Simulation summary

Q: What does r²SCAN give for CoLa2NPd [P4/mmm, tetragonal]?
A: The mean-field ordering temperature is 746 K, the Curie-Weiss temperature θCW is 411 K, the spin wave (SW) bandwidth WSW is 770 meV and the maximum magnon velocity is 66 km/s.

Q: What does r²SCAN give for Ac5O12Ru2 [C2/m, monoclinic]?
A: The mean-field ordering temperature is 338 K, the Curie-Weiss temperature θCW is 122 K, the spin wave (SW) bandwidth WSW is 121 meV and the maximum magnon velocity is 19 km/s.